DFT results

| crystal | symmetry | method | remark | result |
|---|---|---|---|---|
| Rb₃AgO | Pm3̄m | HSE06 | - | theoretical smallest direct band-gap energy E_g,dir 1.07 eV |
| K₂Ge₂O₃ | R3̄m | HSE06 | - | theoretical smallest direct band-gap energy E_g,dir 2.14 eV; mass density 3.43 g cm⁻³ |
| Li₂MnSnS₄ | Pc | PBE | - | theoretical smallest direct band-gap energy E_g,dir 1.54 eV |
| RbYS₂ | P6̄m2 | HSE06 | - | theoretical smallest direct band-gap energy E_g,dir 4.10 eV; mass density 3.60 g cm⁻³ |
| Bi₂HgSe₂Cl₄ | C2/m | HSE06 | - | theoretical smallest direct band-gap energy E_g,dir 3.07 eV |
| RbKTeO3 | P-3 | HSE06 | - | theoretical smallest direct band-gap energy E_g,dir 4.93 eV |
| BaSm2NiO5 | Immm | r2SCAN+U | 4f levels left out | theoretical smallest direct band-gap energy E_g,dir 2.82 eV |
| Cs₂TlInF₆ | Fm3̄m | HSE06 | - | theoretical smallest direct band-gap energy E_g,dir 6.01 eV; mass density 5.32 g cm⁻³; E_compound − E_competing phases -10 meV/atom |